First-principles data

[DFT-r2SCAN] Nd₃O₃(PO₄) (C2/m): mean atomic volume = 15.3 Å³/atom
[HSE06 + spin-orbit coupling] Mg2CdZn2Te5 (I-4m2), holes: thermopower S with 1e+18 carriers/cm³ at 600 K = 579 μV K⁻¹, thermopower S with 1e+19 carriers/cm³ at 600 K = 383 μV K⁻¹, thermopower S with 1e+20 carriers/cm³ at 600 K = 200 μV K⁻¹, thermopower S with 1e+21 carriers/cm³ at 600 K = 62 μV K⁻¹